Ba2PbSrO4 (Cmmm) | r²SCAN+rVV10 | volume of the conventional unit cell (Z = 2): 305.9 Å³
TaSe2H (R3m) | HSE06+D3 | volume of the conventional unit cell (hexagonal axes): 202.7 Å³ | number of atoms in the cell: 12
Nb3Fe2Au intermetallic (P4/mmm) | PET-OMat-S (machine-learned potential) | volume of the conventional unit cell (6 atoms): 93.23 Å³
tin disulfide (I-42d) | DFT-PBEsol | volume of the conventional unit cell (12 atoms): 327.8 Å³ | volume per atom: 27.31 Å³
CaIr3B (Pm-3m) | AM05 | volume of the conventional unit cell (5 atoms): 71.88 Å³
hafnium niobium nitride Hf4NbN4 (I4/m) | PET-OMAD-S (machine-learned potential) | volume of the conventional unit cell: 221.8 Å³ | number of formula units Z: 2
Cd2PCl (P3m1) | DFT-PBEsol | volume of the conventional unit cell: 109.4 Å³ | number of formula units Z: 1
rubidium yttrium mercury bromide RbYHgBr6 (P-31c) | r²SCAN+rVV10 | volume of the conventional unit cell (18 atoms): 658.4 Å³
Sc3LaN (Pm-3m) | DFT (LDA) | volume of the conventional unit cell (5 atoms): 93.63 Å³ | volume per atom: 18.73 Å³
Rb2SeBr4Cl2 (I4/mmm) | r²SCAN+rVV10 | volume of the conventional unit cell (Z = 2): 546.5 Å³
In2Sn intermetallic (I4/mmm) | DFT (r2SCAN) | volume of the conventional unit cell (Z = 2): 160.1 Å³
yttrium scandium indium nitride YSc2In2N5 (Imm2) | DFT-PBEsol | volume of the conventional unit cell (Z = 2): 247.5 Å³ | volume per atom: 12.37 Å³